At the MACE-MPA-0 (machine-learned potential) level, YZn6Sb in P4/mmm shows a volume of the conventional unit cell of 152.6 Å³ and a number of atoms in the cell of 8. At the vdW-DF-C09 level, GeZnO2 in P3m1 shows a volume of the conventional unit cell (12 atoms) of 168.2 Å³. At the MACE-MPA-0 (machine-learned potential) level, Co3Cu3Sn2 in Pmmm shows a unit cell volume (8 atoms) of 108.0 Å³. According to vdW-DF-C09, rhombohedral AuCN (aurous cyanide) in R3m has a unit cell volume (hexagonal axes) of 148.6 Å³, a number of formula units Z of 3 and a volume per atom of 16.51 Å³. According to r²SCAN, tetragonal In6PAs5 in P-4m2 has a cell volume V of 336.2 Å³ and a number of atoms in the cell of 12. According to r²SCAN+rVV10, cubic HgS (mercuric sulfide) in I-43m has a cell volume of 520.0 Å³ and a number of atoms in the cell of 16. At the r²SCAN level, tetragonal Ta5Ga2Si in I4/mcm shows a unit cell volume of 522.6 Å³ and a number of formula units Z of 4. According to PET-MAD-S 1.6 (machine-learned potential), trigonal RaSr2Se3 in P-3m1 has a volume of the conventional unit cell (6 atoms) of 202.6 Å³. According to r²SCAN, rhombohedral Ca2CuSi in R3m has a volume of the unit cell (hexagonal axes, 12 atoms) of 327.5 Å³. According to PBEsol, rhombohedral Ta5Sn2C3 in R-3m has a conventional cell volume (hexagonal axes, 30 atoms) of 433.3 Å³ and a volume per atom of 14.44 Å³. At the LDA level, BaScSe2 in R-3m shows a volume of the conventional unit cell (hexagonal axes, Z = 3) of 300.3 Å³. According to r²SCAN, tetragonal Ti2TaVN2 in P4mm has a volume of the conventional unit cell of 71.63 Å³, a number of formula units Z of 1 and a volume per atom of 11.94 Å³. At the AM05 level, monoclinic InAl3Bi4 in Cm shows a cell volume V of 545.8 Å³ and a number of formula units Z of 2. At the r²SCAN+rVV10 level, orthorhombic Cs2BaInBi2 in Pmc21 shows a cell volume V (Z = 2) of 502.7 Å³. At the PBEsol level, Hg3P2 in Ia-3 shows a unit-cell volume (80 atoms) of 1906 Å³ and a volume per atom of 23.83 Å³. At the PBE level, rock-salt SrTe in Fm-3m shows a unit-cell volume of 304.0 Å³ and a number of formula units Z of 4. According to r²SCAN+U, trigonal KSrUBr6 in P-31c has a cell volume V (18 atoms) of 722.0 Å³. At the r²SCAN+U level, MnRuF6 in R-3 shows a cell volume V (hexagonal axes) of 318.0 Å³ and a number of formula units Z of 3. At the PET-OMAD-S (machine-learned potential) level, cubic GaHg in P213 shows a unit cell volume of 171.3 Å³, a number of atoms in the cell of 8 and a volume per atom of 21.41 Å³. According to PET-OMat-S (machine-learned potential), orthorhombic Pd3Te2 in Cmcm has a volume of the conventional unit cell of 404.4 Å³, a number of formula units Z of 4 and a volume per atom of 20.22 Å³. At the r²SCAN level, trigonal PbZn19Sn2S19 in P3m1 shows a unit cell volume of 845.0 Å³ and a number of atoms in the cell of 41. According to r²SCAN, chalcopyrite BeGeP2 has a volume of the conventional unit cell of 279.5 Å³ and a number of formula units Z of 4. According to PET-OMat-S (machine-learned potential), zinc-blende aluminium antimonide has a cell volume of 241.8 Å³ and a number of formula units Z of 4. According to PBE, orthorhombic ordered TiSi0.5Sn0.5 in Pmn21 has a volume of the conventional unit cell (8 atoms) of 142.4 Å³ and a volume per atom of 17.79 Å³. At the r²SCAN level, Ca3Hg4Te in R-3m shows a unit cell volume (hexagonal axes) of 1330 Å³ and a number of formula units Z of 6. At the r²SCAN level, orthorhombic HfFeIr in Imma shows a conventional cell volume (12 atoms) of 187.6 Å³. At the rev-vdW-DF2 level, monoclinic InAl2Se3 in C2/m shows a unit-cell volume (24 atoms) of 640.7 Å³. According to r²SCAN+D3(BJ), monoclinic WMoS2Se2 in Pm has a unit cell volume (6 atoms) of 114.9 Å³ and a volume per atom of 19.15 Å³. According to GFN1-xTB (tight binding), rhombohedral B2NAs in R3m has a unit-cell volume (hexagonal axes) of 116.7 Å³, a number of formula units Z of 3 and a volume per atom of 9.725 Å³. At the r²SCAN+U level, Ca2OsVO6 in P21/c shows a unit cell volume (20 atoms) of 225.2 Å³ and a volume per atom of 11.26 Å³. At the PET-OMat-S (machine-learned potential) level, hexagonal K3Sb (tripotassium antimonide) in P63/mmc shows a volume of the conventional unit cell (8 atoms) of 353.7 Å³. According to HSE06+D3, Li2SrBiI in R-3m has a unit cell volume (hexagonal axes) of 850.2 Å³, a number of atoms in the cell of 30 and a volume per atom of 28.34 Å³.